DFT results

BaGeO3(001)/GeSb2Te4(0001) heterojunction by r2SCAN+rVV10 with HSE06 band edges => valence-band edge of BaGeO3 above that of GeSb2Te4 -2.26 eV, conduction-band edge of BaGeO3 above that of GeSb2Te4 3.01 eV
ilmenite-type CuVO3 (R-3), +3% [0001] uniaxial strain by DFT-r2SCAN => strain energy per atom 4.144 meV atom⁻¹, tension-positive uniaxial stress 4.838 GPa
hexagonal La2O3 (P-3m1), substitutional Zr impurity at the La site paired with a H interstitial defect (Zr(La)–H(i)) by DFT-HSE06 => M_tot (q = +2) 0 μB, M_tot (q = 0) 0 μB, M_tot (q = -2) 0 μB
CsPb3Cu4Cl12 (R32) by r2SCAN+U+rVV10 => formation energy -1.08 eV per atom
CuMgScSe3 (Cmcm) by DFT-r2SCAN => E_hull 109 meV atom⁻¹, cohesion energy 4.12 eV per atom, mass density 5.06 g/cm³
Y4Au3Ga (Pmm2) by DFT-r2SCAN => Y 4d PDOS per atom integrated over occupied states 2.0, centroid of the occupied Y 4d PDOS (E_F = 0) -2.22 eV, Au 5d PDOS per atom integrated over occupied states 9.5, centroid of the occupied Au 5d PDOS (E_F = 0) -5.13 eV, Ga 4s PDOS per atom integrated over occupied states 1.2, centroid of the occupied Ga 4s PDOS (E_F = 0) -6.21 eV
In2SnO5 (Cmcm), interstitial H, in the growth that favours it most by r2SCAN with HSE06 band edges => E_f(q = +1, E_F = E_VBM) -2.30 eV, E_f(q = 0, E_F = E_VBM) 0.59 eV
zinc-blende GaSb (F-43m), +1.2% shear strain between [001] and [110] by DFT-r2SCAN => lowest optical phonon frequency at Γ (imaginary shown as negative) 221.6 1/cm
Mg4Pt5Al (P4/mmm) by DFT-r2SCAN => unscreened free-carrier plasma energy ħω_p 6.02 eV, minimum principal-axis bare plasma energy ħω_p,min 5.96 eV, lowest plasmon excitation energy 17.87 eV, plasmonic figure of merit −ε′/ε″ at 633 nm 0.55, solar energy absorption of an opaque layer 32 %, T_vis of a 10 nm film 28 %
Rh2AsBi (P21/c) by PET-OMat-S (machine-learned potential) => volume per atom 18.9 Å³/atom
CaGa2S2Te2 (C2) by DFT-PBEsol => transverse wave speed c_T in a polycrystalline solid 1.820 km/s, elastic-constant Debye temperature T_D 199.1 K
double perovskite Ba2ErSbO6 by DFT-r2SCAN => phonon free energy at 50 K 54 meV atom⁻¹, phonon free energy at 100 K 52 meV atom⁻¹, phonon free energy at 200 K 39 meV atom⁻¹, phonon free energy at 298 K 17 meV atom⁻¹, phonon free energy at 600 K -88 meV atom⁻¹, phonon free energy at 1000 K -283 meV atom⁻¹
Al5InGa2Te4Se4 (Pm) by r2SCAN+D4 (remark: doubtful: it includes the strain energy of another functional's geometry) => formation energy -0.56 eV per atom
InI(001) on a hexagonal MoTe2(0001) substrate by r2SCAN+rVV10 => W_sep 0.30 J/m2, shortest interatomic distance across the interface 3.72 angstrom, interface dipole Δ 0.11 eV
Sr2Au2Zn (Immm) by DFT-r2SCAN => real relative permittivity (n² − k²) at 633 nm -14, ε″(633 nm) 9.7
KNaTeO3 (P-3) by DFT-HSE06 => theoretical direct gap E_g^dir 5.00 eV, bandgap calculated with spin–orbit coupling (SOC) 4.68 eV, theoretical spin-orbit-corrected direct band-gap energy 4.99 eV